DFT results

Task: estimate the DFT (r2SCAN) result for a (101)-oriented RuMgSi surface [Pnma, #62].
Answer: vacuum work function 3.8 eV

Q: What does r2SCAN+rVV10 give for a (0001)-oriented TaAsS2 surface [R-3m, #166]?
A: The vacuum work function is 6.0 eV.